{"formula": "SrPbF6", "sg": "Fm-3m", "xc": "r2SCAN", "mean net atomic charge of Sr from Bader analysis [e]": 1.77, "mean net atomic charge of Pb from Bader analysis [e]": 2.56, "mean net atomic charge of F from Bader analysis [e]": -0.72}
{"formula": "monoclinic MnGe5Cl12", "sg": "C2/m", "xc": "r2SCAN+U+rVV10", "mean net atomic charge of Mn from Bader analysis [e]": 1.45, "mean net atomic charge of Ge from Bader analysis [e]": 1.17, "mean net atomic charge of Cl from Bader analysis [e]": -0.61}
{"formula": "Nb5Rh", "sg": "Cmmm", "xc": "r2SCAN", "mean net atomic charge of Nb from Bader analysis [e]": 0.30, "mean net atomic charge of Rh from Bader analysis [e]": -1.50}
{"formula": "LiYb2F7", "sg": "Cmm2", "xc": "r2SCAN", "mean net atomic charge of Li from Bader analysis [e]": 0.93, "mean net atomic charge of Yb from Bader analysis [e]": 2.36, "mean net atomic charge of F from Bader analysis [e]": -0.81}
{"formula": "rhombohedral Mg4ZnGa", "sg": "R-3m", "xc": "r2SCAN", "mean net atomic charge of Mg from Bader analysis [e]": 1.40, "mean net atomic charge of Zn from Bader analysis [e]": -2.69, "mean net atomic charge of Ga from Bader analysis [e]": -2.91}
{"formula": "Cs2Be3Se4", "sg": "Ibam", "xc": "r2SCAN", "mean net atomic charge of Cs from Bader analysis [e]": 0.79, "mean net atomic charge of Be from Bader analysis [e]": 1.64, "mean net atomic charge of Se from Bader analysis [e]": -1.62}
{"formula": "CaLa2NiPt8", "sg": "R-3m", "xc": "r2SCAN", "mean net atomic charge of Ca from Bader analysis [e]": 1.48, "mean net atomic charge of La from Bader analysis [e]": 1.57, "mean net atomic charge of Ni from Bader analysis [e]": 0.05, "mean net atomic charge of Pt from Bader analysis [e]": -0.58}
{"formula": "La4SnCSb", "sg": "Cmcm", "xc": "r2SCAN", "mean net atomic charge of La from Bader analysis [e]": 1.44, "mean net atomic charge of Sn from Bader analysis [e]": -1.99, "mean net atomic charge of C from Bader analysis [e]": -1.94, "mean net atomic charge of Sb from Bader analysis [e]": -1.82}
{"formula": "triclinic C22H18CdN8O8", "sg": "P-1", "xc": "r2SCAN+rVV10", "mean net atomic charge of Cd from Bader analysis [e]": 1.33, "mean net atomic charge of C from Bader analysis [e]": 0.37, "mean net atomic charge of O from Bader analysis [e]": -0.74, "mean net atomic charge of N from Bader analysis [e]": -0.78, "mean net atomic charge of H from Bader analysis [e]": 0.15}
{"formula": "V4Mo2Ge3C3", "sg": "C2/c", "xc": "r2SCAN", "mean net atomic charge of V from Bader analysis [e]": 1.28, "mean net atomic charge of Mo from Bader analysis [e]": 0.97, "mean net atomic charge of Ge from Bader analysis [e]": -0.69, "mean net atomic charge of C from Bader analysis [e]": -1.67}
{"formula": "tetragonal Sr2MnPtO6", "sg": "I4/m", "xc": "r2SCAN+U", "mean net atomic charge of Sr from Bader analysis [e]": 1.63, "mean net atomic charge of Mn from Bader analysis [e]": 1.97, "mean net atomic charge of Pt from Bader analysis [e]": 1.65, "mean net atomic charge of O from Bader analysis [e]": -1.15}
{"formula": "tetragonal Fe3Pt2", "sg": "P4/mmm", "xc": "r2SCAN", "mean net atomic charge of Fe from Bader analysis [e]": 0.53, "mean net atomic charge of Pt from Bader analysis [e]": -0.79}